According to TM, rhombohedral Ga2S3 (R-3c) (remark: doubtful: the cell isn't fully relaxed) has a theoretical band gap of 0.96 eV. In experiments on Ga2S3 (α), the optical gap is 3.42 eV (77 K).
At the r²SCAN level, NiMo4S8 (P63mc) shows a density of 5.14 g/cm³, an energy above competing phases of 31 meV/atom and a cohesive energy of 4.78 eV/atom.
At the r²SCAN level, trigonal Y2Ir12P7 (P-3) shows a nearest neighbours (Ir–P) of 2.28 Å and a nearest neighbours (Y–P) of 2.98 Å.
At the r²SCAN level, tetragonal CoPd5Cu2 (I4/mmm) shows a mean Bader basin volume (Co) of 11.4 Å³, a mean Bader basin volume (Pd) of 15.4 Å³ and a mean Bader basin volume (Cu) of 11.2 Å³.
At the r2SCAN+U level, Bi25FeO39 (P1) shows a mean electron effective mass of 0.88 electron masses.
At the r²SCAN level, tetragonal CaRu2Si2 (I4/mmm) shows an interband ε2 (3 eV) of 9.7 and an interband ε2 (5 eV) of 8.6.
According to HSE06+D3(BJ), trigonal Ti4SnS7Se3 (P3m1) (at the lattice parameters of Hf4SnS7Se3) has a theoretical smallest direct gap of 0.877 eV.
According to EV93, monoclinic CaGa4O7 (C2/c) (+0.5% strain applied along the [010] axis) has a mean electron effective mass of 0.39 electron masses.
According to r²SCAN, cubic NbCoNiZn (F-43m) has a volume of 13.0 Å³ per atom.
According to HSE06, ilmenite-type ZnSiO3 (R-3) (-2.25% uniaxial strain along [1-100], other dimensions held) has a lowest optical phonon at the zone centre (negative if imaginary) of 152.4 cm⁻¹.
According to r2SCAN+rVV10, monoclinic B2S3 (P2_1/c) has a hole density of states mass of 2.3 m_e, an effective density of valence states at 300 K of 9e+19 per cm³ and a distance to the next valence band of 0.00 eV.
At the r²SCAN level, a Heusler Ni2MnIn(111) slab (terminated by half a layer of Mn over Ni) shows an outer atoms move out from slab middle (Mn) of -0.19 Å.
According to r²SCAN, hexagonal Zr5InBi3 (P6_3/mcm) has an elastic constant (C11) of 180 GPa, an elastic constant (C12) of 72.5 GPa, an elastic constant (C13) of 52.1 GPa, an elastic constant (C33) of 217 GPa and an elastic constant (C44) of 48.5 GPa.
According to r²SCAN, RbCdIrBr4Cl2 (C2) (+3.6% biaxial strain in the (100) plane) has a lattice constant a of 6.469 Å, a lattice constant b of 12.28 Å, a lattice constant c of 7.799 Å, a density of 4.244 g/cm³, a mean distance to the nearest neighbour of 2.561 Å and a shortest distance from Rb to its first shell of neighbours of 3.243 Å.
According to r²SCAN, Zr3GeC (Cmcm) has an elastic constant (C44) of 103 GPa, an elastic constant (C55) of 115 GPa and an elastic constant (C66) of 123 GPa.
According to r2SCAN+SOC, positive charge carriers (holes) in monoclinic SrCaLaSbO6 (Pc) (remark: The holes are so heavy that they may hop rather than move in bands, which the calculation assumes) has a Seebeck coefficient at 900 K (doping 1e+18 per cm³) of 855 μV/K, a Seebeck coefficient at 900 K (doping 1e+19 per cm³) of 657 μV/K, a Seebeck coefficient at 900 K (doping 1e+20 per cm³) of 458 μV/K and a Seebeck coefficient at 900 K (doping 1e+21 per cm³) of 261 μV/K.